Computed values

- GaIr4Mn [P-6m2]: r2SCAN energy gain of noncollinear order over the lowest collinear state 7.4 meV per magnetic atom, frozen-geometry noncollinear (NCL) energy gain 7.5 meV per magnetic atom, E(lowest coplanar or collinear) − E(noncoplanar) 0.0 meV per magnetic atom, energy gain of the lowest magnetic state found (collinear or noncollinear) over the trial's own order 14.7 meV per magnetic atom, angle between the closest noncollinear magnetic moments 120 deg, net magnetic moment per magnetic atom with unconstrained spin directions 0.00 μ_B